Calculated properties

Formula	Space group	Case	Method	Remark	Result
Ga7BN8	Cm, monoclinic	gallium self-interstitial (Ga_i)	r2SCAN with HSE06 band edges	further charges may be stable	E(3+/2+) - E_VBM 2.55 eV; E_CBM - E(3+/2+) 0.84 eV; E(2+/+) - E_VBM 3.17 eV; E_CBM - E(2+/+) 0.23 eV; E(+/0) - E_VBM 3.37 eV; E_CBM - E(+/0) 0.03 eV
HgZn2Se3	Cc, monoclinic	aluminum atom occupying a zinc lattice site (Al_Zn), Wyck. 4a, frac. coords. 0.0 0.42 0.0	HSE06 hybrid DFT	-	E(+/0) - E_VBM 1.44 eV; E_CBM - E(+/0) 0.00 eV
amorphous O66.67Si33.33	-	copper interstitial (Cu_i), mean across sites	HSE06 hybrid DFT	this method failed its lab check; a learned potential made the glass; HSE06 spreads holes too much in silica	E(+/-) - E_VBM 5.60 eV; E_CBM - E(+/-) 1.89 eV
CsCdAsSe3	P21/c, monoclinic	vacant selenium site (Va_Se), reduced coordinates (0.21, 0.11, 0.47), position 4e	DD-RSH-CAM	further charges may be stable	E(2+/+) - E_VBM 1.11 eV; E_CBM - E(2+/+) 2.37 eV; E(+/0) - E_VBM 1.46 eV; E_CBM - E(+/0) 2.02 eV
MgCd2Se2S	Cmc21, orthorhombic	hydrogen interstitial (H_i)	r2SCAN+rVV10 with HSE06 band edges	-	E(+/-) - E_VBM 1.88 eV; E_CBM - E(+/-) 0.58 eV
amorphous Al2O3	-	Cl on O's site, mean over sites	r2SCAN meta-GGA	the same calculation in HSE06 failed its lab check; a learned potential made the glass	E(+/0) - E_VBM 4.18 eV; E(0/-) - E_VBM 3.71 eV; E(+/-) - E_VBM 3.95 eV
Ca4SiN4	P21/c, monoclinic	lithium atom occupying a calcium lattice site (Li_Ca), reduced coordinates (0.35, 0.65, 0.23), position 4e	DD-RSH-CAM	-	E(0/-) - E_VBM 1.08 eV; E_CBM - E(0/-) 1.85 eV
C4H4BrN2NaO3	C2/c, monoclinic	fluorine atom occupying an oxygen lattice site (F_O), 8f (0.15, 0.36, 0.86)	HSE06 hybrid DFT	-	E(+/0) - E_VBM 1.94 eV; E_CBM - E(+/0) 2.53 eV; E(0/-) - E_VBM 2.04 eV; E_CBM - E(0/-) 2.43 eV
amorphous La2Hf2O7	-	Pb on Hf's site, mean over sites	HSE06 hybrid DFT	this method failed its lab check; a learned potential made the glass	E(0/-) - E_VBM 2.82 eV; E_CBM - E(0/-) 2.51 eV; E(-/2-) - E_VBM 1.69 eV; E_CBM - E(-/2-) 3.64 eV; E(0/2-) - E_VBM 2.26 eV; E_CBM - E(0/2-) 3.07 eV
cassiterite (SnO2)	-	lanthanum atom occupying a tin lattice site (La_Sn)	HSE06 hybrid DFT	further charges may be stable	E(+/0) - E_VBM 0.32 eV; E_CBM - E(+/0) 2.52 eV; E(0/-) - E_VBM 0.62 eV; E_CBM - E(0/-) 2.22 eV
InAl2As3	Cc	Mg on In's site	DD-RSH-CAM	-	E(0/-) - E_VBM 0.04 eV; E_CBM - E(0/-) 2.13 eV
BaNiO2	Cmcm, orthorhombic	praseodymium atom occupying a barium lattice site (Pr_Ba)	HSE06 hybrid DFT	4f levels left out	E(+/0) - E_VBM 2.09 eV; E_CBM - E(+/0) 0.59 eV